DFT results

FeNi gate electrode on a-ZrO2 / r2SCAN with HSE06 band edges (remark: a learned potential made the glass; doubtful) / p-type Schottky barrier height 3.587 eV
Ge4As2Te7(0001) with a NiSi(001) overlayer / r2SCAN+rVV10 with HSE06 band edges (remark: this method failed a lab check: a barrier's change between two metals on one substrate) / p-type Schottky barrier height 0.0533 eV
AgSbF6(100) with a NbAs(001) overlayer / r2SCAN+rVV10 with HSE06 band edges (remark: this method failed a lab check: a barrier's change between two metals on one substrate) / p-type Schottky barrier height 3.21 eV
crystalline W3VN4 gate electrode on a-ZrO2, with 2 O/nm² at the interface / r2SCAN with HSE06 band edges (remark: a learned potential made the glass; doubtful) / p-type Schottky barrier height 3.932 eV
crystalline TiAlC2 gate electrode on a-ZrO2, with 4.5 O/nm² at the interface / r2SCAN with HSE06 band edges (remark: a learned potential made the glass; doubtful) / p-type Schottky barrier height 4.197 eV
crystalline HfMoN2 on amorphous ZrO2 with 7 O/nm² between them / r2SCAN with HSE06 band edges (remark: a learned potential made the glass; doubtful) / p-type Schottky barrier height 2.988 eV
a-SiTiO4/4H-SiC heterojunction / r2SCAN with hybrid band edges (remark: a learned potential made the glass) / valence band offset (barrier for holes) 2.65 eV
crystalline OsV on amorphous Al2O3 with 7 O/nm² between them / r2SCAN with HSE06 band edges (remark: a learned potential made the glass; doubtful) / p-type Schottky barrier height 3.508 eV
a-Ti0.6Zn0.4O1.37N0.15/GaN heterojunction / r2SCAN with hybrid band edges (remark: a learned potential made the glass) / valence band offset (barrier for holes) 0.353 eV
ML BiOI in contact with Cu(111) / r2SCAN+rVV10 with HSE06 band edges (remark: this method failed a lab check: a barrier's change between two contacts, against spectra) / p-type Schottky barrier height 2.56 eV
Ni3Pb gate electrode on a-SiO2 / r2SCAN with HSE06 band edges (remark: a learned potential made the glass; doubtful) / p-type Schottky barrier height 5.11 eV
a-Hf0.6Zr0.4O2/GaN heterojunction / r2SCAN with hybrid band edges (remark: a learned potential made the glass) / valence band offset (barrier for holes) 1.188 eV